With HISS, we obtain for FeZr2Si3 [P63/mmc] a DOS within ~0.4 eV of EF of 0.460 states/eV per atom.
Calculations on substitutional Pt on the Rh site in ZnRhScMg [F-43m] (1 in 8) with r²SCAN+SOC yield a DOS within ~0.4 eV of EF of 0.557 states/eV per atom.
Calculations on substitutional Au on the Pt site (site 1 of 5) in ZnPt14V [P4/mmm] (1 in 28) with DFT-r2SCAN yield a DOS within ~0.4 eV of EF of 0.947 states/eV per atom.
With DFT-r2SCAN, we obtain for Nb3ZrCN3 [P3m1] a DOS within ~0.4 eV of EF of 0.370 states/eV per atom.
Calculations on substitutional Au on the Nb site in AlNb2C MAX phase (1 in 16) with BLYP yield a DOS within ~0.4 eV of EF of 0.402 states/eV per atom.
With DFT (LDA), we obtain for RuNiSrSi2 [F222] a DOS within ~0.4 eV of EF of 0.452 states/eV per atom.
With vdW-DF-cx, we obtain for ZrGe2 [P21/m] a DOS within ~0.4 eV of EF of 0.298 states/eV per atom.
With vdW-DF2, we obtain for GaZnPdIr2FeTi2 [I212121] (-1.2% uniaxial strain along [100]) a DOS within ~0.4 eV of EF of 0.364 states/eV per atom, a spin polarization ratio near the Fermi energy of 8.29 % and a maximum atom-resolved spin moment of 0.444 Bohr magnetons.
With DFT-PBEsol, we obtain for a neutral vanadium vacancy defect in V2UO6 [P-31m] (27-atom cell) (remark: doubtful) a DOS within ~0.4 eV of EF of 0.801 states/eV per atom and a spin polarization ratio near the Fermi energy of 73.98 %.
With DFT-PBEsol, we obtain for ZnTi [Cmmm] a DOS within ~0.4 eV of EF of 0.712 states/eV per atom.
Calculations on substitutional Cl on the Se site (site 2 of 8) in V9Se8 [P1] (1 in 16) with DFT-r2SCAN yield a DOS within ~0.4 eV of EF of 0.588 states/eV per atom.
Calculations on neutral Zr on the Rh site in AlPdRhZr [I-4m2] (32-atom cell) with DFT-r2SCAN (remark: doubtful: the average over energy may be far from the value at the Fermi level itself, and can even change the other way) yield a DOS within ~0.4 eV of EF of 0.520 states/eV per atom.
With r²SCAN+rVV10, we obtain for Co3Ti5 [P63/mcm] a DOS within ~0.4 eV of EF of 1.050 states/eV per atom.
Calculations on In substituting for Pd in BaPdRhGe2 [I-4m2] (1 in 5) with SG4 yield a DOS within ~0.4 eV of EF of 0.631 states/eV per atom.
With MVS, we obtain for GeSiC3 [Imm2] a DOS within ~0.4 eV of EF of 0.078 states/eV per atom.
With HSE12s, we obtain for Sn6InCu3Au2 [R-3] a DOS within ~0.4 eV of EF of 0.332 states/eV per atom.
Calculations on CaYAl2Si2 [C2/m] with DFT-PBEsol yield a DOS within ~0.4 eV of EF of 0.399 states/eV per atom, a Voigt–Reuss–Hill shear modulus of 51.97 GPa, an E_VRH of 125.5 GPa, a ν (Hill average) of 0.208, a longitudinal acoustic velocity (polycrystalline average) of 6.612 km/s and a transverse wave speed cT in a polycrystalline solid of 4.016 km/s.
With optB86b-vdW, we obtain for Al5RhTi [P4/mmm] a DOS within ~0.4 eV of EF of 0.405 states/eV per atom.
With DFT-PBEsol, we obtain for CuNiWTi [P4mm] a DOS within ~0.4 eV of EF of 0.927 states/eV per atom and a maximum atom-resolved spin moment of 0.000 Bohr magnetons.
Calculations on Pd6NbSc [P4/mmm] with DFT-HSE06 yield a DOS within ~0.4 eV of EF of 0.291 states/eV per atom.
With HSE12s, we obtain for substitutional Ni on the Co site in SnCuPdCo [P3m1] (1 in 9) a DOS within ~0.4 eV of EF of 0.357 states/eV per atom.
Calculations on Al4RuCoTaTi [Pmm2] with vdW-DF yield a DOS within ~0.4 eV of EF of 0.667 states/eV per atom.
Calculations on Co4Hf3Ge4 [Immm] with optB86b-vdW yield a DOS within ~0.4 eV of EF of 0.689 states/eV per atom.
Calculations on NbSe3 [P21/m] with rev-vdW-DF2 (remark: doubtful) yield a DOS within ~0.4 eV of EF of 0.338 states/eV per atom.
With DFT-PBEsol, we obtain for Mn substituting for Ti (3-fold site) in Ti3GaN2 [P63/mmc] (1 in 24) a DOS within ~0.4 eV of EF of 0.466 states/eV per atom, a spin polarization ratio near the Fermi energy of -1.73 %, a net μ_spin per cell of 0.655 Bohr magnetons and a maximum atom-resolved spin moment of 1.160 Bohr magnetons.
Calculations on CdFeMn [Pnma] with N12 yield a DOS within ~0.4 eV of EF of 1.051 states/eV per atom, a spin polarization ratio near the Fermi energy of -32.46 % and a maximum atom-resolved spin moment of 3.020 Bohr magnetons.
With HISS, we obtain for Sn3NbS8 [P-3m1] (at 0.5 GPa) a DOS within ~0.4 eV of EF of 0.249 states/eV per atom.
With optPBE-vdW, we obtain for Ba3Ti2S7 [I4/mmm] a DOS within ~0.4 eV of EF of 0.259 states/eV per atom.
With DFT-PBEsol, we obtain for substitutional S on the N site (site 1 of 2) in AlGa5N2As4 [Cm] (1 in 6) (remark: doubtful: it relaxed to a cell whose proportions differ from the given one's by over 8%) a DOS within ~0.4 eV of EF of 0.113 states/eV per atom.
Calculations on Ir6SnGe [P42/mcm] with DFT (LDA) yield a DOS within ~0.4 eV of EF of 0.715 states/eV per atom.
Calculations on Ga12Y [Fm-3m] with optB86b-vdW yield a DOS within ~0.4 eV of EF of 0.225 states/eV per atom.
With HISS, we obtain for Co2Cu3Pd3 [Pmmn] (2 + 2 superlattice) a DOS within ~0.4 eV of EF of 0.270 states/eV per atom, a spin polarization ratio near the Fermi energy of -15.62 % and a maximum atom-resolved spin moment of 2.635 Bohr magnetons.